formula  space group  case  method  remark  (3-/4-) defect level above the top of the valence band [eV]  (3-/4-) defect level below the bottom of the conduction band [eV]
hafnia  Pca2_1  complex formed by magnesium at the hafnium position and titanium at the hafnium position  HSE06 hybrid DFT  Mg_Hf–Ti_Hf(-4) may not be converged  5.56  0.53